Compound	Symmetry	Case	Method	Remark	Result
GeAsSe	Pnna, #52	V_As	r2SCAN+rVV10 with HSE06 band edges	-	transition level above valence band (+2/+1) 0.10 eV; transition level below conduction band (+2/+1) 2.16 eV; transition level above valence band (+1/0) 0.70 eV; transition level below conduction band (+1/0) 1.57 eV; transition level above valence band (0/-1) 0.87 eV; transition level below conduction band (0/-1) 1.40 eV
CsAgHfTe3	P21/m, #11	Al_Hf	r2SCAN+rVV10 with HSE06 band edges	-	transition level above valence band (0/-1) 0.03 eV; transition level below conduction band (0/-1) 0.74 eV
CdZnSe2	Cm, #8	Li_Cd, site at 0 0 0, multiplicity 2, Wyckoff letter a	DFT-HSE06	-	transition level above valence band (0/-1) 0.06 eV; transition level below conduction band (0/-1) 1.79 eV
Li3NbO4	I-43m, #217	Li_i	r2SCAN with HSE06 band edges	further charges may be stable	transition level above valence band (+1/0) 4.58 eV; transition level below conduction band (+1/0) 0.94 eV
Sr2Ti3O8	C2/m	Li on Sr's site	DFT-HSE06	-	transition level above valence band (+2/+1) 0.88 eV; transition level below conduction band (+2/+1) 3.61 eV; transition level above valence band (+1/-1) 1.35 eV; transition level below conduction band (+1/-1) 3.15 eV
wurtz-stannite Cu2CdSnS4	-	N_S, 4b site (0.26, 0.15, 0.36)	r2SCAN with HSE06 band edges	-	transition level above valence band (0/-1) 0.09 eV; transition level below conduction band (0/-1) 1.04 eV
příbramite (CuSbSe2)	-	Se_i	DFT-HSE06	-	transition level above valence band (+1/0) 0.22 eV; transition level below conduction band (+1/0) 0.99 eV; transition level above valence band (0/-2) 1.03 eV; transition level below conduction band (0/-2) 0.18 eV
Ga2GeTe	I-42d, #122	Ni_Ga	r2SCAN+rVV10 with HSE06 band edges	-	transition level above valence band (0/-1) 0.21 eV; transition level below conduction band (0/-1) 0.92 eV; transition level above valence band (-1/-2) 0.80 eV; transition level below conduction band (-1/-2) 0.34 eV
spinel ZnGa2O4	Fd-3m, #227	Ga_Zn	r2SCAN with HSE06 band edges	further charges may be stable	transition level above valence band (+1/0) 4.37 eV; transition level below conduction band (+1/0) 0.03 eV
tetragonal LaVO4	-	H_i	r2SCAN with HSE06 band edges	-	transition level above valence band (+1/0) 3.55 eV; transition level below conduction band (+1/0) 1.03 eV
Bi2O2(SeO4)	Ccce, #68	O_i	DFT-HSE06	-	transition level above valence band (+2/+1) 0.29 eV; transition level below conduction band (+2/+1) 3.24 eV; transition level above valence band (+1/0) 0.70 eV; transition level below conduction band (+1/0) 2.83 eV; transition level above valence band (0/-2) 2.04 eV; transition level below conduction band (0/-2) 1.49 eV
Dy3CuGeSe7	P63, #173	H_i	r2SCAN with HSE06 band edges	4f levels left out	transition level above valence band (+1/-1) 1.06 eV; transition level below conduction band (+1/-1) 0.98 eV
K3B6O10Br	R3m	Be on B's site, site 9b at 0.25 0.75 0.34	r2SCAN with HSE06 band edges	further charges may be stable	transition level above valence band (0/-1) 1.99 eV; transition level below conduction band (0/-1) 4.67 eV
RbCu2VS4	Ama2, #40	Si_V	r2SCAN with HSE06 band edges	further charges may be stable	transition level above valence band (0/-1) 0.80 eV; transition level below conduction band (0/-1) 1.35 eV
stannite CuZn2InS4	-	In_Zn	r2SCAN with HSE06 band edges	-	transition level above valence band (+1/0) 2.02 eV; transition level below conduction band (+1/0) 0.03 eV
SrSc2S4	Pnma, #62	Sc_i	DD-RSH-CAM	further charges may be stable	transition level above valence band (+3/+2) 1.79 eV; transition level below conduction band (+3/+2) 0.97 eV; transition level above valence band (+2/+1) 2.53 eV; transition level below conduction band (+2/+1) 0.23 eV
cubic Y2O3	Ia-3	C on O's site	DD-RSH-CAM	further charges may be stable	transition level above valence band (-1/-2) 5.34 eV; transition level below conduction band (-1/-2) 1.72 eV
zircon-type ScVO4	-	Sc_i	DFT-HSE06	further charges may be stable	transition level above valence band (+3/+2) 2.44 eV; transition level below conduction band (+3/+2) 1.81 eV; transition level above valence band (+2/+1) 2.99 eV; transition level below conduction band (+2/+1) 1.25 eV
InAlP2	I-42d, #122	vanadium-for-In substitution	DFT-HSE06	-	transition level above valence band (0/-1) 1.75 eV; transition level below conduction band (0/-1) 0.60 eV
Cs5BiMo4O16	C2/c	O vacancy, site 8f at 0.0 0.08 0.58	r2SCAN with HSE06 band edges	further charges may be stable	transition level above valence band (+2/+1) 3.03 eV; transition level below conduction band (+2/+1) 1.84 eV; transition level above valence band (+1/0) 3.48 eV; transition level below conduction band (+1/0) 1.39 eV
ScWN3	P21/m, #11	C_N, atomic position 2e: 0.63, 0.25, 0.11	DFT-HSE06	-	transition level above valence band (+3/+2) 0.29 eV; transition level below conduction band (+3/+2) 2.30 eV; transition level above valence band (+2/+1) 0.70 eV; transition level below conduction band (+2/+1) 1.88 eV; transition level above valence band (+1/0) 0.90 eV; transition level below conduction band (+1/0) 1.68 eV
Mg2Si2AsP3	C2, #5	V_P, Wyck. 4c, x/a = 0.25, y/b = 0.26, z/c = 0.71	DFT-HSE06	further charges may be stable	transition level above valence band (+3/+1) 0.30 eV; transition level below conduction band (+3/+1) 1.63 eV; transition level above valence band (+1/0) 1.04 eV; transition level below conduction band (+1/0) 0.89 eV; transition level above valence band (0/-1) 1.33 eV; transition level below conduction band (0/-1) 0.60 eV
orthorhombic LaInO3	Pnma	La on In's site	r2SCAN with HSE06 band edges	-	transition level above valence band (+1/0) 0.50 eV; transition level below conduction band (+1/0) 3.80 eV
ferroelectric LiNbO3	R3c, #161	Ti_Nb	r2SCAN with HSE06 band edges	further charges may be stable	transition level above valence band (+3/+2) 1.08 eV; transition level below conduction band (+3/+2) 3.95 eV
monoclinic HfO2	-	Si_Hf-Si_Hf complex	DFT-HSE06	some electrons of Si_Hf–Si_Hf(-4) may be the host's own; Si_Hf–Si_Hf(-4) may not be converged	transition level above valence band (-2/-4) 5.42 eV; transition level below conduction band (-2/-4) 0.27 eV
ScAlTeO6	P-31c, #163	F_O	DFT-HSE06	-	transition level above valence band (+1/-1) 3.57 eV; transition level below conduction band (+1/-1) 1.73 eV
InSb2S4Cl	C2/m, #12	F_S, lattice site 4i, frac. coords [0.29, 0, 0.65]	DFT-HSE06	-	transition level above valence band (+1/-1) 2.00 eV; transition level below conduction band (+1/-1) 0.20 eV
SrSi7N10	Pc, #7	Al_Si, site at 0.1 0.38 0.36, multiplicity 2, Wyckoff letter a	r2SCAN with HSE06 band edges	further charges may be stable	transition level above valence band (0/-1) 1.29 eV; transition level below conduction band (0/-1) 4.03 eV
beta-Si3N4	P63/m, #176	Ti_Si-P_Si complex	PBE0	some electrons of P_Si–Ti_Si(-4) may be the host's own; P_Si–Ti_Si(-4) may not be converged; some electrons of P_Si–Ti_Si(-5) may be the host's own; P_Si–Ti_Si(-5) may not be converged	transition level above valence band (-4/-5) 6.03 eV
γ-InSe	R3m	F on Se's site, site 3a at 0 0 0.28	DFT-HSE06	-	transition level above valence band (+1/0) 0.92 eV; transition level below conduction band (+1/0) 0.23 eV; transition level above valence band (0/-1) 0.93 eV; transition level below conduction band (0/-1) 0.22 eV
Tb2Ti2O5S2	I4/mmm, #139	Al_Ti	DFT-HSE06	4f levels left out	transition level above valence band (0/-1) 0.00 eV; transition level below conduction band (0/-1) 1.89 eV
baddeleyite (ZrO2)	-	H_i-Sr_Zr complex	DFT-HSE06	-	transition level above valence band (-1/-3) 4.37 eV; transition level below conduction band (-1/-3) 0.83 eV